Computed values

| Crystal | Symmetry | Method | Volume per atom [A^3/atom] |
|---|---|---|---|
| HfMoN | P4/nmm, No. 129 | PET-MAD-S 1.6 (machine-learned potential) | 13.2 |
| Cs3NiH5 | P4/mbm, No. 127 | r2SCAN | 22.2 |
| RbFeS2 | Immm, No. 71 | r2SCAN+rVV10 | 25.9 |
| KMnMoO4F | C2/c, No. 15 | HSE06 | 16.0 |